DFT results

Pb2SeTe [Imma]
functional: HSE06
unit cell volume: 1023 Å³
number of atoms in the cell: 32

L11 PtCu
functional: LDA
unit cell volume (hexagonal axes, Z = 3): 78.28 Å³